compound & symmetry & theory & remark & result \\
\hline
Po$_3$Bi$_2$ & R$\bar{3}$m & rev-vdW-DF2 & - & unit cell volume (hexagonal axes) 553.4 Å³; number of formula units Z 3; volume per atom 36.89 Å³ \\
MgHf3N4 & R-3m & DFT (r2SCAN) & - & unit cell volume (hexagonal axes) 272.6 Å³; number of atoms in the cell 24; volume per atom 11.36 Å³ \\
MgAuInSe2 & P21/m & r²SCAN+rVV10 & - & unit cell volume 894.0 Å³; number of formula units Z 8; volume per atom 22.35 Å³ \\
GaGeSb & R-3m & DFT-LDA & - & unit cell volume (hexagonal axes) 476.9 Å³; number of atoms in the cell 18 \\
Hf$_2$ZnN & C2/m & DFT (PBEsol) & - & unit cell volume (Z = 2) 121.0 Å³; volume per atom 15.12 Å³ \\
Mn2Fe4BP2 & Amm2 & DFT (PBE) & - & unit cell volume (18 atoms) 192.8 Å³ \\
perovskite gadolinium chromite & - & PBE+U & - & unit cell volume 233.4 Å³; number of formula units Z 4 \\
ScIr3B & Pm-3m & DFT (r2SCAN) & - & unit cell volume (5 atoms) 69.80 Å³ \\
BaLaAu$_4$ & Cmmm & PET-OMat-S (machine-learned potential) & - & unit cell volume (12 atoms) 326.6 Å³; volume per atom 27.21 Å³ \\
KZn2 & Fd-3m & DFT (PBEsol) & - & unit cell volume 537.7 Å³; number of formula units Z 8 \\
TaIrAgAl & F$\bar{4}$3m & DFT (PBEsol) & - & unit cell volume (16 atoms) 250.1 Å³; volume per atom 15.63 Å³ \\
NiPb3P4 & I-42m & DFT-LDA & - & unit cell volume 376.4 Å³; number of formula units Z 2; volume per atom 23.52 Å³ \\
LuScFe$_2$O$_6$ & P1 & PBE+U & - & unit cell volume 354.3 Å³; number of atoms in the cell 30; volume per atom 11.81 Å³ \\
In$_4$PH$_4$I$_5$ & P$\bar{4}$ & r²SCAN+rVV10 & - & unit cell volume (Z = 1) 392.3 Å³ \\
CdSnZn$_2$Te$_4$ & I$\bar{4}$ & hybrid DFT (HSE06) & - & unit cell volume 549.8 Å³; number of formula units Z 2 \\
beta-beryllia & - & r²SCAN+rVV10 & - & unit cell volume (Z = 4) 56.88 Å³; volume per atom 7.110 Å³ \\
neodymium monosulfide & Fm$\bar{3}$m & PBE+U & - & unit cell volume (8 atoms) 189.6 Å³ \\
VTa$_4$MoC$_6$ & P$\bar{3}$m1 & HISS & - & unit cell volume (12 atoms) 124.7 Å³ \\
NbVO4 & P2/m & PET-OMat-S (machine-learned potential) & not the ground state & unit cell volume (6 atoms) 69.73 Å³ \\
Ti$_4$NbMo$_3$N$_4$ & I4mm & BEEF-vdW & - & unit cell volume (24 atoms) 294.2 Å³ \\
LaPdAs & F$\bar{4}$3m & DFT (PBEsol) & - & unit cell volume (Z = 4) 278.6 Å³; volume per atom 23.22 Å³ \\
Y$_2$Fe$_2$Si$_2$C & C2/m & DFT (PBEsol) & - & unit cell volume (14 atoms) 209.0 Å³; volume per atom 14.93 Å³ \\
Sr5Bi3O & Pnma & r²SCAN+rVV10 & - & unit cell volume (Z = 4) 1229 Å³ \\
TiTa2NbC4 & P2/m & DFT (PBE) & - & unit cell volume 88.00 Å³; number of atoms in the cell 8; volume per atom 11.00 Å³ \\